Calculated properties

Compound & Symmetry & Functional & Result \\
\hline
Hg2 Mg1 Te3 & P3m1, #156 & HSE06 & unit cell volume 208.9 Å³; number of formula units Z 1; volume per atom 34.82 Å³ \\
fluorite-type Al$_2$Au & - & EAM (force field) & unit cell volume 238.5 Å³; number of formula units Z 4 \\
As2 Ga3 Sb1 & Cm, #8 & PBEsol & unit cell volume 588.8 Å³; number of atoms in the cell 24 \\
CsY2TlTe4 & P-6m2 & PBEsol & volume of the conventional unit cell (Z = 1) 282.7 Å³ \\
S5 Se1 Sn6 & Amm2, #38 & PET-OMAD-S (machine-learned potential) & unit cell volume 562.0 Å³; number of atoms in the cell 24 \\
Al1 N2 Sc1 & P3m1, #156 & PBEsol & unit cell volume 48.93 Å³; number of formula units Z 1 \\
PbY5Te4 & I4/m & r2SCAN+rVV10 & conventional cell volume 587.4 Å³; number of atoms in the cell 20 \\
B2 Fe5 Sc2 Sn1 & P4/mbm, #127 & r2SCAN & cell volume V (20 atoms) 257.6 Å³; volume per atom 12.88 Å³ \\
Al3 Ru1 Sc2 & P6$_3$/mmc, #194 & r2SCAN & unit cell volume 206.0 Å³; number of atoms in the cell 12; volume per atom 17.17 Å³ \\
S4 Se1 Zn5 & I$\bar{4}$m2, #119 & PBEsol & volume of the unit cell 396.8 Å³; number of formula units Z 2 \\
α-CsPbI$_3$ & - & PBE & cell volume V (5 atoms) 262.8 Å³; volume per atom 52.56 Å³ \\
Cd1 Mg2 O4 Zn1 & I$\bar{4}$2m, #121 & AM05 & unit-cell volume 209.3 Å³; number of atoms in the cell 16 \\
Ca3Ta2N4 & P-3m1 & r2SCAN & cell volume 127.3 Å³; number of formula units Z 1; volume per atom 14.14 Å³ \\
rock-salt YAs & Fm-3m & SCAN+rVV10 & unit cell volume 195.2 Å³; number of atoms in the cell 8 \\
ScCuO2 & C2/m & r2SCAN & volume of the unit cell 101.7 Å³; number of atoms in the cell 8 \\
Ca2 Nb3 O8 & C2/m, #12 & r2SCAN & unit cell volume (Z = 2) 346.1 Å³ \\
O3 S3 Sc1 Sr2 W1 & Cm, #8 & PBEsol & cell volume V (Z = 2) 349.2 Å³; volume per atom 17.46 Å³ \\
Ba8 In2 Mg1 & Immm, #71 & r2SCAN & conventional cell volume 1035 Å³; number of atoms in the cell 22 \\
Pt1 S1 Si1 & Pbca, #61 & HSE06 & conventional cell volume (Z = 8) 391.7 Å³ \\
Ga1 Li1 Se4 Zn2 & I$\bar{4}$2m, #121 & r2SCAN+rVV10 & cell volume V (Z = 2) 361.3 Å³ \\
K2SiP2 & Ibam & r2SCAN & volume of the conventional unit cell (Z = 4) 543.0 Å³ \\
Ag1 In5 S4 Se4 & P$\bar{4}$2m, #111 & r2SCAN+rVV10 & volume of the conventional unit cell (Z = 1) 375.9 Å³; volume per atom 26.85 Å³ \\
Ge1 O4 Si1 & I4$_1$md, #109 & r2SCAN & unit cell volume 205.0 Å³; number of formula units Z 4 \\
AgBiSeS & P2/m & PET-OMat-S (machine-learned potential) & unit-cell volume 192.2 Å³; number of formula units Z 2 \\
Er1 S1 & F$\bar{4}$3m, #216 & PBE & unit-cell volume 240.9 Å³; number of atoms in the cell 8; volume per atom 30.11 Å³ \\
Ag1 Al4 Co3 & P4/mmm, #123 & MACE-MPA-0 (machine-learned potential) & cell volume V 101.4 Å³; number of formula units Z 1 \\
O1 Se1 Zr1 & P4/nmm, #129 & SevenNet-0 (machine-learned potential) & volume of the conventional unit cell (Z = 2) 92.26 Å³ \\
Al1 O4 V1 & I4$_1$/amd, #141 & PET-MAD-S 1.6+D3(BJ) (machine-learned potential) & cell volume 260.1 Å³; number of atoms in the cell 24 \\
Al1 Co1 Fe1 Ta1 & F$\bar{4}$3m, #216 & r2SCAN & cell volume V 208.5 Å³; number of atoms in the cell 16; volume per atom 13.03 Å³ \\
C1 Hf1 N1 Zr1 & P3m1, #156 & LDA & cell volume V 48.77 Å³; number of atoms in the cell 4; volume per atom 12.19 Å³ \\
Ba1 F6 Pb1 & R$\bar{3}$, #148 & PBEsol & volume of the conventional unit cell (hexagonal axes, 24 atoms) 360.7 Å³ \\
Bi1 Li1 S2 & P$\bar{3}$m1, #164 & r2SCAN+rVV10 & unit cell volume 85.92 Å³; number of formula units Z 1 \\